DFT-r2SCAN run on Cu₂Y₂Se in P6̄m2 finished: unit-cell volume = 107.1 Å³, number of atoms in the cell = 5
r2SCANh run on CdTiO3 in Pnma finished: unit-cell volume = 217.8 Å³, number of formula units Z = 4
SevenNet-0 (machine-learned potential) run on YGG (yttrium gallium garnet) finished: unit-cell volume (160 atoms) = 1920 Å³
DFT-HSE06 run on BaSnB₂O₆ in R3̄ finished: unit-cell volume (hexagonal axes) = 387.3 Å³, number of atoms in the cell = 30
r2SCAN+rVV10 run on Bi₂TeSe₅ in I4/mmm finished: unit-cell volume = 479.8 Å³, number of formula units Z = 2, volume per atom = 29.99 Å³
r2SCANh run on Nb₂Mg₃O₈ in R3̄m finished: unit-cell volume (hexagonal axes, Z = 3) = 461.0 Å³
r2SCAN+rVV10 run on HfTe2Se in P21/m finished: unit-cell volume = 213.6 Å³, number of formula units Z = 2, volume per atom = 26.70 Å³
Stillinger-Weber (force field) run on Cd5HgSe5Te in P3m1 finished: unit-cell volume (12 atoms) = 344.9 Å³
SevenNet-0 (machine-learned potential) run on chalcopyrite SnMgSb₂ finished: unit-cell volume = 574.7 Å³, number of formula units Z = 4
MACE-MPA-0 (machine-learned potential) run on Au₂Mn in I4/mmm finished: unit-cell volume = 103.5 Å³, number of atoms in the cell = 6
DFT-r2SCAN run on CaTe₂ in Pa3̄ finished: unit-cell volume = 435.8 Å³, number of formula units Z = 4, volume per atom = 36.32 Å³
rev-vdW-DF2 run on 312 MAX phase Ti₃GeC₂ finished: unit-cell volume (12 atoms) = 146.5 Å³
MACE-MPA-0 (machine-learned potential) run on CeN in Fm-3m finished: unit-cell volume = 128.4 Å³, number of formula units Z = 4
r2SCAN+rVV10 run on MgHfO3 in R-3 finished: unit-cell volume (hexagonal axes) = 341.1 Å³, number of formula units Z = 6
DFT-r2SCAN run on VFeRuSi in F-43m finished: unit-cell volume (Z = 4) = 194.9 Å³, volume per atom = 12.18 Å³
SevenNet-l3i5+D3(BJ) (machine-learned potential) run on Hf₂TeSH₂Br₂ in Pm finished: unit-cell volume (8 atoms) = 149.3 Å³